DFT results

## Ba₂IrNbO₆ (barium iridium niobium oxide) in Fm-3m, T = 600 K
r2SCAN results
heat-carrier mean free path (median): 16 nm
median heat-carrier speed: 3.0 km s⁻¹
median lifetime of heat-carrying phonons: 5.5 ps

## FePO₄·H₂O in C2/c, T = 300 K
r2SCAN+U results
heat-carrier mean free path (median): 23 nm
median heat-carrier speed: 3.3 km s⁻¹
median lifetime of heat-carrying phonons: 6.6 ps

## AgGeSbO₅ in C2/c, T = 600 K
r2SCAN results
heat-carrier mean free path (median): 2.3 nm
median heat-carrier speed: 2.0 km s⁻¹
median lifetime of heat-carrying phonons: 1.1 ps

## BiGaO₃ (bismuth gallium oxide) in Pmc2₁, T = 300 K
r2SCAN results
heat-carrier mean free path (median): 15 nm
median heat-carrier speed: 2.4 km s⁻¹
median lifetime of heat-carrying phonons: 6.1 ps

## Pd2P2O7 in C2/c, at 600 K
r2SCAN results
heat-carrier mean free path (median): 22 nm
median heat-carrier speed: 3.0 km s⁻¹
median lifetime of heat-carrying phonons: 6.4 ps

## In₂MoSbO₈ in Cmmm, T = 300 K
r2SCAN+U results
heat-carrier mean free path (median): 57 nm
median heat-carrier speed: 3.6 km s⁻¹
median lifetime of heat-carrying phonons: 14 ps